Calculated properties

Within r²SCAN+rVV10, harmonic, at constant volume, sulvanite Cu3NbTe4 [P-43m] is found to have a C_V(298 K) from r2SCAN harmonic phonons of 191.2 J/(mol K).
the orthorhombic intermetallic WMoIrAg (001) surface [Pmma, orthorhombic] (9.8 Å thick film) was studied in PBEsol+DMFT, where its electronic specific heat coefficient C_el/T equals 13.116 mJ/(mol K²).
tetragonal SrScNiAs2 (strontium scandium nickel arsenide) [I-4m2, tetragonal] was studied in PBEsol+DMFT, where its electronic specific heat coefficient C_el/T equals 13.940 mJ/(mol K²).
Within r2SCAN, orthorhombic intermetallic La6MgCo2 [Immm, orthorhombic] is found to have a hull distance of 31 meV atom⁻¹, a cohesive energy (E_coh) of 3.90 eV per atom, a D(E_F) of 1.14 per eV per atom, a Sommerfeld parameter γ from the bare DOS at E_F of 24.30 mJ/(mol K²) and a ρ_calc of 6.11 g/cm³.
trigonal Pb3SeTe2 [P-3m1, trigonal] was studied in PBEsol, where its min. optical phonon freq. at Γ (imag. as negative) equals 45.01 cm^-1, its mean coefficient of linear thermal expansion at T = 300 K equals 18.68 ppm/°C, its CTE perpendicular to c at 300 K equals 19.18 ppm/°C, its c-axis coefficient of thermal expansion (CTE) at 300 K equals 17.67 ppm/°C, its average Grüneisen parameter at 300 K equals 2.061 and its Cp (300 K) equals 153.00 J/(mol K).
tetragonal intermetallic Cu2AgAu2 [P4/mbm, tetragonal] was studied in r2SCAN, where its hull distance equals 59 meV atom⁻¹, its cohesive energy (E_coh) equals 3.50 eV per atom, its D(E_F) equals 0.30 per eV per atom, its Sommerfeld parameter γ from the bare DOS at E_F equals 3.50 mJ/(mol K²), its ρ_calc equals 13.42 g/cm³ and its SOC-corrected formation energy equals -0.008 eV per atom.
Within r2SCAN, tetragonal intermetallic Ta4CoAl [P4/mcc, tetragonal] is found to have a hull distance of 53 meV atom⁻¹, a cohesive energy (E_coh) of 6.89 eV per atom, a D(E_F) of 0.89 per eV per atom, a Sommerfeld parameter γ from the bare DOS at E_F of 12.54 mJ/(mol K²), a ρ_calc of 13.71 g/cm³ and a SOC-corrected formation energy of -0.207 eV per atom.
Within r²SCAN+U, triclinic Cu2Fe3Sn(PO4)6 [P1, triclinic] is found to have a hull distance of 54 meV atom⁻¹, a D(E_F) of 0.22 per eV per atom, a Sommerfeld parameter γ from the bare DOS at E_F of 18.7 mJ/(mol K²), a ρ_calc of 3.75 g/cm³ and a SOC-corrected formation energy of -2.036 eV per atom.
Within r2SCAN, Ni2RuRh2 [P-3m1] is found to have a hull distance of 98 meV atom⁻¹, a cohesive energy (E_coh) of 5.20 eV per atom, a D(E_F) of 1.35 per eV per atom, a Sommerfeld parameter γ from the bare DOS at E_F of 15.95 mJ/(mol K²) and a ρ_calc of 11.14 g/cm³.
the tetragonal intermetallic Ti3CoZn2 (110) surface [P4/mmm, tetragonal] (8.5 Å thick film) was studied in PBEsol+DMFT, where its electronic specific heat coefficient C_el/T equals 34.638 mJ/(mol K²).
Within PBEsol+DMFT, tetragonal Ti2RhSi2 (titanium rhodium silicide) [P4/mbm, tetragonal] is found to have an electronic specific heat coefficient C_el/T of 9.040 mJ/(mol K²).
tetragonal intermetallic NiAu6Al [P4/mmm, tetragonal] was studied in PBEsol+DMFT, where its electronic specific heat coefficient C_el/T equals 13.464 mJ/(mol K²).
InZr3F15 [R-3c] was studied in r2SCAN, where its entropy of lattice vibrations at 50 K equals 27 J/(mol K), its entropy of lattice vibrations at 100 K equals 103 J/(mol K), its entropy of lattice vibrations at 200 K equals 276 J/(mol K), its entropy of lattice vibrations at 298 K equals 420 J/(mol K), its entropy of lattice vibrations at 600 K equals 718 J/(mol K) and its entropy of lattice vibrations at 1000 K equals 954 J/(mol K).
Within r²SCAN+rVV10, rhombohedral CrSe2 (chromium selenide) [R3m, rhombohedral] is found to have a C_v(50 K) of 17.7 J/(mol K), a C_v(100 K) of 42.9 J/(mol K), a C_v(200 K) of 63.3 J/(mol K), a C_v(298 K) of 69.3 J/(mol K), a C_v(600 K) of 73.2 J/(mol K) and a C_v(1000 K) of 74.4 J/(mol K).
Within r2SCAN, monoclinic YAg3P2S8 [C2/c, monoclinic] is found to have a C_v(50 K) of 108 J/(mol K), a C_v(100 K) of 192 J/(mol K), a C_v(200 K) of 274 J/(mol K), a C_v(298 K) of 308 J/(mol K), a C_v(600 K) of 337 J/(mol K) and a C_v(1000 K) of 344 J/(mol K).
Within PBEsol+DMFT, the tetragonal intermetallic HfCo2Ga5 (100) surface [I4/mmm, tetragonal] (5.9 Å thick film) is found to have an electronic specific heat coefficient C_el/T of 24.824 mJ/(mol K²).
Within r²SCAN, harmonic, at constant volume, layered LiTiO2 is found to have a C_V(298 K) from r2SCAN harmonic phonons of 78.4 J/(mol K).
Within PBEsol+DMFT, tetragonal intermetallic FeRu4In5 [P4/mmm, tetragonal] (under 5 GPa pressure) is found to have an electronic specific heat coefficient C_el/T of 57.73 mJ/(mol K²).
BaMn2(P2O7)2 [P-1] was studied in r²SCAN+U, where its C_v(50 K) equals 52 J/(mol K), its C_v(100 K) equals 136 J/(mol K), its C_v(200 K) equals 260 J/(mol K), its C_v(298 K) equals 338 J/(mol K), its C_v(600 K) equals 449 J/(mol K) and its C_v(1000 K) equals 494 J/(mol K).
Within PBEsol+DMFT, MAX-phase Nb2GaC (+1.6% biaxial strain parallel to (10-10)) is found to have an electronic specific heat coefficient C_el/T of 4.656 mJ/(mol K²).
Zn2Ga3 [P-3m1] was studied in r2SCAN, where its hull distance equals 120 meV atom⁻¹, its cohesive energy (E_coh) equals 2.17 eV per atom, its D(E_F) equals 0.32 per eV per atom, its Sommerfeld parameter γ from the bare DOS at E_F equals 3.80 mJ/(mol K²) and its ρ_calc equals 6.35 g/cm³.
La8Ru3Ir2 [C2/m] was studied in r2SCAN, where its hull distance equals 36 meV atom⁻¹, its cohesive energy (E_coh) equals 5.40 eV per atom, its D(E_F) equals 0.34 per eV per atom, its Sommerfeld parameter γ from the bare DOS at E_F equals 10.3 mJ/(mol K²), its ρ_calc equals 7.64 g/cm³ and its SOC-corrected formation energy equals -0.420 eV per atom.
tetragonal Sr2Pd3AuGe4 (strontium palladium gold germanide) [P-4m2, tetragonal] was studied in r2SCAN, where its hull distance equals 24 meV atom⁻¹, its cohesive energy (E_coh) equals 4.14 eV per atom, its D(E_F) equals 0.43 per eV per atom, its Sommerfeld parameter γ from the bare DOS at E_F equals 10.1 mJ/(mol K²), its ρ_calc equals 8.09 g/cm³ and its SOC-corrected formation energy equals -0.657 eV per atom.
orthorhombic Ca2Pt3Si5 (calcium platinum silicide) [Ibam, orthorhombic] was studied in r2SCAN, where its hull distance equals 0.0 meV atom⁻¹, its cohesive energy (E_coh) equals 5.34 eV per atom, its D(E_F) equals 0.27 per eV per atom, its Sommerfeld parameter γ from the bare DOS at E_F equals 6.4 mJ/(mol K²), its ρ_calc equals 7.78 g/cm³ and its SOC-corrected formation energy equals -0.874 eV per atom.